Calculated properties

According to GFN1-xTB (tight binding), Al3PAs2 [Cc, #9] has a conventional cell volume of 515.8 Å³, a number of formula units Z of 4 and a volume per atom of 21.49 Å³.
At the PET-OMat-S (machine-learned potential) level, HfCo2Cu intermetallic [P4/mmm, #123] shows a conventional cell volume (Z = 1) of 52.18 Å³.
According to DFT (r2SCAN), the zinc indium sulfide ZnIn5S8 [F-43m, #216] has a conventional cell volume of 1272 Å³ and a number of atoms in the cell of 56.
At the DFT (r2SCAN) level, Ag2LaSbTe3S [Pm, #6] shows a conventional cell volume (8 atoms) of 231.0 Å³.
At the WC level, the thallium gallium telluride TlGaTe2 [I4/mcm, #140] shows a conventional cell volume (16 atoms) of 469.1 Å³.
According to HISS+SOC, CaAuLiGe2 [I-4m2] has a conventional cell volume (10 atoms) of 191.7 Å³.
At the DFT (r2SCAN) level, Zn5I2O12 [P312, #149] shows a conventional cell volume of 203.5 Å³ and a number of formula units Z of 1.
At the revPBE+D3 level, PtHg2 intermetallic [P4/mmm, #123] shows a conventional cell volume (3 atoms) of 65.73 Å³.
At the DFT (r2SCAN) level, Ni7GeP2 [I4/mmm, #139] shows a conventional cell volume of 228.2 Å³ and a number of atoms in the cell of 20.
At the DFT (r2SCAN) level, La6Bi3PSe2 [C2/m, #12] shows a conventional cell volume (24 atoms) of 778.5 Å³.
According to SOGGA, the lead silicide Pb5Si3 [P-43m, #215] has a conventional cell volume (Z = 1) of 254.5 Å³ and a volume per atom of 31.81 Å³.
At the SevenNet-0 (machine-learned potential) level, TiNiGe2Si2 [F222, #22] shows a conventional cell volume of 348.1 Å³ and a number of formula units Z of 4.